Computed values

Ni10SnGe in C2/m was studied in rev-vdW-DF2 (remark: another spin order may be lower), where its total spin moment equals 1.71 μB per formula unit. hexagonal LiCdBO3 was studied in HSE06, where its total spin moment equals 0.00 μB per formula unit.